Calculated properties

1. SrCu3O4 (space group Cmmm), at a temperature of 300 K: r²SCAN lattice thermal conductivity κ_L in the a direction 8.8 W/(m K), lattice contribution to the b-axis thermal conductivity 8.1 W/(m K), κ_L along c 3.3 W/(m K)
2. HfCuP (space group P-6m2): HISS+SOC (remark: without LO-TO splitting) top zone-centre optical mode 417 cm⁻¹
3. TlAgS (space group Pnma), hole-type charge carriers: r²SCAN + SOC (remark: The undoped crystal's own electrons and holes change the coefficient by 10 μV/K or more up to 10¹⁸ per cm³ at 600 K and up to 10¹⁹ at 900 K, and the second set's often at heavier doping and lower temperature too. Those values, of which some even have their sign reversed, hang on the gap, and on giving electrons and holes the same relaxation time. r2SCAN usually makes a gap too narrow. HSE06 gives these bands a gap of 0.98 eV) 900 K Seebeck coefficient when doped to 1e+18 carriers per cubic centimeter -5 μV K⁻¹, 900 K Seebeck coefficient when doped to 1e+19 carriers per cubic centimeter 370 μV K⁻¹, 900 K Seebeck coefficient when doped to 1e+20 carriers per cubic centimeter 283 μV K⁻¹, 900 K Seebeck coefficient when doped to 1e+21 carriers per cubic centimeter 124 μV K⁻¹
4. Fe15Ge (space group Cmmm): r²SCAN density 8.00 g/cc
5. MnRuRh6 (space group P4/mmm): r²SCAN electric field gradient V_zz at Mn -0.73 ×10²¹ V/m², EFG asymmetry parameter η at the Mn site 0.54, absolute value of the nuclear quadrupole coupling constant of manganese 5.86 MHz, Mn NQR frequency ν_NQR (highest line) 1.67 MHz, electric field gradient V_zz at Ru 1.19 ×10²¹ V/m², EFG asymmetry parameter η at the Ru site 0.47
6. EuCu4Ga (space group Cmmm): r²SCAN ρλ product along the least favorable axis 16.2 ×10⁻¹⁶ Ω m²
7. Cr2CoB2 (space group P4/mbm): r²SCAN+rVV10 near-Fermi-level density of states (DOS, window half-width ≈ 0.4 eV) 0.567 states/eV per atom, spin polarisation near the Fermi level 41.58 %, largest local magnetic moment (spin contribution) 1.717 μ_B
8. Tl2CoCr2Se6 (space group C2/m): r²SCAN electric field gradient V_zz at Tl -13.1 ×10²¹ V/m², EFG asymmetry parameter η at the Tl site 0.42, electric field gradient V_zz at Co 1.18 ×10²¹ V/m², EFG asymmetry parameter η at the Co site 0.10, absolute value of the nuclear quadrupole coupling constant of cobalt 11.9 MHz, Co NQR frequency ν_NQR (highest line) 2.56 MHz
9. NbAu2(10-10) (P6/mmm) deposited on SiO2(10-10) (P3221): r²SCAN+rVV10 with HSE06 band edges (remark: this method failed a lab check: a barrier's change between two metals on one substrate) E_c − E_F at the interface 3.60 eV, E_F − E_v at the interface 4.26 eV
10. crystalline NbTiC2 electrode on a-Al2O3, with 4.5 O/nm² at the interface: r²SCAN (remark: a learned potential made the glass; this method failed its lab check) gate electrode EWF 4.090 eV
11. Ca2Pd5Bi (space group I4mm): r²SCAN imaginary part of the interband dielectric function at 3 eV 11, imaginary part of the interband dielectric function at 5 eV 6.0
12. ordered Ga0.8Al0.2P0.6As0.4 (space group R3m), +3% biaxial strain parallel to (10-10): r²SCAN (remark: doubtful) ε_s 12.4
13. CsCa(CO3)F (space group P-62m): r²SCAN (remark: signs depend on the cell's orientation) piezoelectric strain constant d11 0.1 pC/N
14. Pd8Ga2Bi (space group C2/m): r²SCAN plasma frequency 4.84 eV, Fermi-surface rms average of v_F 5.72 ×10⁵ m/s, λ × ρ_0 13.6 ×10⁻¹⁶ Ω m², lowest Drude plasma frequency 4.30 eV, plasma frequency along the direction where it is highest 5.49 eV, figure of merit ρλ along the optimal transport axis 11.4 ×10⁻¹⁶ Ω m²
15. Ca4Y3ScTe8 (space group R-3m): r²SCAN+rVV10 bandgap calculated with spin–orbit coupling (SOC) 0.00 eV
16. nitratine (NaNO3) (space group R-3c), (0001)-oriented surface, terminated by a half-occupied layer of Na over NO3, from the bulk band edges: r²SCAN E_vac − E_VBM 6.15 eV
17. ZnSiO3 (space group Cm): r²SCAN density 3.33 g/cc, formation energy with respect to competing phases 147 meV atom⁻¹, cohesive energy (E_coh) 5.28 eV/atom [lab value: ZnSiO3 (amorphous): density = 3.86 g/cm³ (glass)]
18. Ca2Sb2O7 (space group Fd-3m), at 600 K: r²SCAN median heat-carrier MFP 29 nm, median heat-carrier speed 3.9 km/s, κ-weighted median phonon relaxation time 5.5 ps
19. Li6UO6(10-11) (space group R-3m), d_slab = 5.2 Å: r²SCAN+SOC E_vac − E_VBM 4.67 eV
20. Sc3GaO (space group P63/mmc): r²SCAN (remark: metallic, and in good metals electrons carry most of the heat) electron thermal conductivity k_e at 300 K (WF law) 6.1 W/(m K), bulk/shear modulus ratio 1.52, longitudinal wave speed c_L 6.27 km/s, sound velocity v_T (shear mode) 3.71 km/s, mean sound speed 4.11 km/s, T_Debye 480 K, lower limit of lattice thermal conductivity 1.2 W/(m K)
21. CrCo2 (space group Cmcm): r²SCAN (remark: doubtful: a missing or small moment may come from starting with too little spin, or none) ΔE_f 0.30 eV/atom
22. BiSnBS4 (space group P21), at a temperature of 300 K: r²SCAN+rVV10 median heat-carrier MFP 15 nm, median heat-carrier speed 1.6 km/s, κ-weighted median phonon relaxation time 8.3 ps
23. CuN3 (space group I41/a): PBE0 ε_inf 3.08
24. PtAlCrO6 (space group P42nm): r²SCAN bulk modulus 248 GPa